| compound | symmetry | functional | remark | enthalpy of mixing ΔH_mix from the Pm-3m end members CoAl and CuAl [meV atom⁻¹] |
|---|---|---|---|---|
| CoCu2Al3 | C2/m | LDA | doubtful: it includes the strain energy of another functional's geometry | -34.68 |